Computed values

According to MACE-MPA-0 (machine-learned potential), MgInAlO$_{4}$ [R3m] has a conventional cell volume (hexagonal axes, 21 atoms) of 242.3 Å³.
According to PET-MAD-S 1.6 (machine-learned potential), Cd$_{3}$Mg$_{2}$S$_{4}$Te [R3m] has a cell volume V (hexagonal axes, 30 atoms) of 784.6 Å³.
At the DFT (r2SCAN) level, Ti$_{3}$TaN$_{4}$ [Pm-3m] shows a unit cell volume of 78.40 Å³ and a number of formula units Z of 1.
At the DFT (r2SCAN) level, NaCu4Se2S2 [P3m1] shows a unit cell volume of 161.8 Å³ and a number of atoms in the cell of 9.